Computed values

Formula	Functional	Remark	Result
crystalline Mo3Pb on amorphous HfO2 with 2 O/nm² between them	r²SCAN with HSE06 band edges	a learned potential made the glass; doubtful	hole barrier height 3.784 eV
largely disordered Al3Ir on amorphous Al2O3 with 7 O/nm² between them	r²SCAN with HSE06 band edges	a learned potential made the glass; doubtful	hole barrier height 4.947 eV
crystalline HfZr/a-Al2O3 interface, with 7 interfacial O atoms per nm²	r²SCAN with HSE06 band edges	a learned potential made the glass; doubtful	hole barrier height 4.73 eV
crystalline NbW on amorphous HfO2	r²SCAN with HSE06 band edges	a learned potential made the glass; doubtful	hole barrier height 4.001 eV
film of a-Al0.9Si0.1O1.33N0.15 on 4H-SiC	r²SCAN with hybrid band edges	a learned potential made the glass	hole injection barrier 2.415 eV
Ni3Au on amorphous HfO2	r²SCAN with HSE06 band edges	a learned potential made the glass; doubtful	hole barrier height 3.456 eV
film of a-Nb0.9Dy0.1O1.75N0.44 on 4H-SiC	r²SCAN with hybrid band edges	a learned potential made the glass; 4f levels left out	hole injection barrier 1.203 eV
film of a-Zr0.8Ge0.2O2 on 4H-SiC	r²SCAN with hybrid band edges	a learned potential made the glass	hole injection barrier 2.015 eV
film of a-Sn0.7Ta0.3O2.15 on GaN	r²SCAN with hybrid band edges	a learned potential made the glass	hole injection barrier 1.304 eV
amorphous Ga0.9Ta0.1O1.6 on GaN	r²SCAN with hybrid band edges	a learned potential made the glass	hole injection barrier 1.393 eV
film of a-CaZrO3 on 4H-SiC	r²SCAN with hybrid band edges	a learned potential made the glass	hole injection barrier 2.54 eV
Re3Hf/a-HfO2 interface	r²SCAN with HSE06 band edges	a learned potential made the glass; doubtful	hole barrier height 4.09 eV
cubic TmIn3(110) deposited on cubic Bi2Sn2O7(110)	r²SCAN+rVV10 with HSE06 band edges	this method failed a lab check: a barrier's change between two metals on one substrate; 4f levels left out	hole barrier height 3.09 eV
monoclinic MoTe2(001) deposited on cubic PbSe(100)	r²SCAN+rVV10 with HSE06 band edges	this method failed a lab check: a barrier's change between two metals on one substrate	hole barrier height -0.0512 eV
FeIr/a-Al2O3 interface	r²SCAN with HSE06 band edges	a learned potential made the glass; doubtful	hole barrier height 3.57 eV
film of a-Lu0.9Si0.1O1.55 on GaN	r²SCAN with hybrid band edges	a learned potential made the glass	hole injection barrier 1.169 eV